First-principles data

crystal & space group & system & method & result \\
\hline
Cr2Ba3S6 & R-3c & at 600 K & DFT-r2SCAN & lattice thermal conductivity 1.2 W/mK; isotopically pure κph 1.2 W/mK; lattice thermal conductivity at a grain size of 100 nm 1.0 W/mK; phonon thermal diffusivity 0.69 mm²/s; CV per unit volume 1.70 MJ/(m³ K); heat-capacity-weighted anharmonic phonon linewidth as a percentage of frequency 4.9 \\
MnMgS2 & R3m & - & DFT-r2SCAN & n(Mn 3d) per atom summed over filled states 5.3; Mn 3d-band center vs. VBM (occupied states) -2.26 eV; n(S 3p) per atom summed over filled states 5.3; S 3p-band center vs. VBM (occupied states) -2.59 eV \\
VTa3Se8 & R-3m & - & r2SCAN+rVV10 & total magnetic moment per atom 0.00 μB/atom \\
IrZnF6 & P-31c & - & DFT-r2SCAN & maximum sphere-projected spin moment 0.52 μB; average spin splitting within 1 eV below the valence band maximum 0.006 eV; mean spin-splitting energy over the first 1 eV of the unoccupied bands 0.00 eV; energy difference E_non-AM − EAM between the most stable non-altermagnetic and altermagnetic orders 0.0 meV per magnetic atom \\